formula  symmetry  theory  result
Al₂CuTa  P4/mmm  r2SCAN  cell volume V (Z = 1) 58.69 Å³
demicheleite-(Cl) (BiClS)  -  HSE06+D3  cell volume 293.5 Å³; number of atoms in the cell 12
BrClCsInO₃Te  P1̄  HSE06  unit cell volume 424.3 Å³; number of atoms in the cell 16
FLaO₃Si  P6̄2c  r2SCAN  volume of the conventional unit cell 473.0 Å³; number of formula units Z 6
MgLi2SiS4  I-42m  r2SCAN-L  conventional cell volume 312.8 Å³; number of atoms in the cell 16; volume per atom 19.55 Å³
ordered PbSnAs₀.₅Sb₁.₅  C2/m  LDA  cell volume 445.0 Å³; number of atoms in the cell 16
Pb₇S₃SeTe₃  R3m  PBEsol  volume of the conventional unit cell (hexagonal axes, Z = 3) 1225 Å³
ordered Ba₀.₅Sr₀.₅MnSnSb  Amm2  PBEsol  cell volume V 426.6 Å³; number of atoms in the cell 16; volume per atom 26.66 Å³
Ba₃OS₂  P3̄m1  HSE06  conventional cell volume 170.6 Å³; number of formula units Z 1
CuGe₂MnTh  P4₂/mmc  r2SCAN  unit cell volume 181.9 Å³; number of formula units Z 2
Hf3BO  Pnma  r2SCAN  conventional cell volume 286.0 Å³; number of formula units Z 4; volume per atom 14.30 Å³
ilmenite-type ZnSiO3  R-3  HSE06  cell volume V (hexagonal axes) 269.1 Å³; number of formula units Z 6
Ca₅Pt₃  I4/mcm  r2SCAN  unit cell volume (32 atoms) 772.8 Å³
AsGaPt₅  P4/mmm  PET-OMat-S (machine-learned potential)  volume of the unit cell (Z = 1) 113.0 Å³; volume per atom 16.15 Å³
Nb₂NiV  Ama2  r2SCAN+rVV10  volume of the unit cell (16 atoms) 238.8 Å³
CsHfO₄Sc  I4̄  r2SCAN  unit cell volume 333.8 Å³; number of atoms in the cell 14